DFT results

formula, space group, system, theory, result
K₂NiF₅, "P4/mmm, no. 123", "double counting: following, kelvin: 600", "PBEsol+DMFT at 600 K, paramagnetic", "Eg (DMFT, paramagnetic) 4.5 eV; largest PM-state long-lived site magnetic moment along one axis calculated with DMFT 2.8 μB; highest DMFT-calculated instantaneous local moment along the quantization axis 2.84 μB"
ZrFeCo, "Imma, no. 74", "double counting: fixed, kelvin: 600", "PBEsol+DMFT at 600 K with a fixed double counting, paramagnetic", "Eg (DMFT, paramagnetic) 0.0 eV; DFT+DMFT mass enhancement factor 2.0; γ_DMFT per f.u. 22.1 mJ/(mol K²); largest PM-state long-lived site magnetic moment along one axis calculated with DMFT 1.0 μB; highest DMFT-calculated instantaneous local moment along the quantization axis 2.05 μB"
Li₄CoTiO₆, "P2/m, no. 10", "u: 6.0, double counting: following, kelvin: 600", "PBEsol+DMFT at 600 K with U = 6 eV, paramagnetic", "Eg (DMFT, paramagnetic) 0.3 eV; largest PM-state long-lived site magnetic moment along one axis calculated with DMFT 1.0 μB; highest DMFT-calculated instantaneous local moment along the quantization axis 1.53 μB"
V₂OCl₂, "Fddd, no. 70", "double counting: following, kelvin: 600", "PBEsol+DMFT at 600 K, paramagnetic", "Eg (DMFT, paramagnetic) 2.1 eV; largest PM-state long-lived site magnetic moment along one axis calculated with DMFT 2.9 μB; highest DMFT-calculated instantaneous local moment along the quantization axis 2.99 μB"
MnIr₂, "Pnma, no. 62", "double counting: fixed, kelvin: 600", "PBEsol+DMFT at 600 K with a fixed double counting, paramagnetic", "Eg (DMFT, paramagnetic) 0.0 eV; DFT+DMFT mass enhancement factor 2.4; γ_DMFT per f.u. 20.6 mJ/(mol K²); largest PM-state long-lived site magnetic moment along one axis calculated with DMFT 1.7 μB; highest DMFT-calculated instantaneous local moment along the quantization axis 2.68 μB"